We ran r2SCAN on NiUSr₂O₆ (No. 225) (remark: another spin order may be lower) and found that its magnetic moment is 2.0 μB per formula unit. We ran PBEsol on Sn₂Co₂Cu₃Ag (No. 38) (remark: another spin order may be lower) and found that its magnetic moment is 1.66 μB per formula unit. We ran r2SCAN+rVV10 on Al₂Ba₅Sb₆ (No. 55) and found that its magnetic moment is 0.00 μB per formula unit. When Ho6PuO12 (R-3) is calculated with r2SCAN (remark: 4f moments left out; the magnetic order is undecided), the magnetic moment is 2.00 μB per formula unit. We ran r2SCAN on IrHf₂N₂ (No. 139) and found that its magnetic moment is 0.00 μB per formula unit. We ran PBEsol on TcMoThGe₂ (No. 119) and found that its magnetic moment is 0.00 μB per formula unit. We ran r2SCAN on SnNi₅ (No. 65) and found that its magnetic moment is 2.06 μB per formula unit. We ran r2SCAN+U on AgAsF₆ (No. 148) and found that its magnetic moment is 0.00 μB per formula unit. When Pd₂Rb₃Br₇ (No. 139) is calculated with r2SCAN+rVV10, the magnetic moment is 0.00 μB per formula unit. When MoCl₄ (No. 65) is calculated with r2SCAN+rVV10, the magnetic moment is 2.0 μB per formula unit. We ran PBE on Ir₂CeGe₂ (No. 129) and found that its magnetic moment is 0.00 μB per formula unit. We ran r2SCAN on Nb₂FePb₃O₉ (No. 164) (remark: another spin order may be lower) and found that its magnetic moment is 4.00 μB per formula unit. When MnKCsCl₄Br₂ (No. 119) is calculated with HSE06 (remark: another spin order may be lower), the magnetic moment is 3.00 μB per formula unit. When Ru₂FeLaSr₂O₉ (No. 164) is calculated with PBEsol (remark: another spin order may be lower), the magnetic moment is 8.98 μB per formula unit. When Ag₄KF₅ (No. 87) is calculated with r2SCAN+rVV10, the magnetic moment is 0.00 μB per formula unit. When TiPtTe4 (P2/m) is calculated with LDA, the magnetic moment is 0.00 μB per formula unit. We ran r2SCAN on Co₄IrNi₃ (No. 21) (remark: another spin order may be lower) and found that its magnetic moment is 10.48 μB per formula unit. When Na3CrF6 (R3) is calculated with r2SCAN+U (remark: the magnetic order is undecided), the magnetic moment is 3.0 μB per formula unit. When NiTb₂Si (No. 38) is calculated with r2SCAN (remark: 4f moments left out), the magnetic moment is 0.00 μB per formula unit. We ran r2SCAN+rVV10 on ZnFe₂ (No. 164) and found that its magnetic moment is 4.72 μB per formula unit. When VRhGe (P21/m) is calculated with PBE, the magnetic moment is 0.00 μB per formula unit. When Pt₁₀Zr₇ (No. 64) is calculated with MS2, the magnetic moment is 0.00 μB per formula unit. When CsNiClF2 (Ama2) is calculated with r2SCAN+U+rVV10 (remark: the magnetic order is undecided), the magnetic moment is 2.0 μB per formula unit. When FeLaO₃ (No. 221) is calculated with revTPSS (remark: another spin order may be lower), the magnetic moment is 2.71 μB per formula unit.